Computed values

r²SCAN+U predicts that ScVO3 in R-3 has an E_VBM − E_VBM(opposite spin) of 2.41 eV and an energy separation between the spin-up and spin-down conduction band minima of 0.97 eV.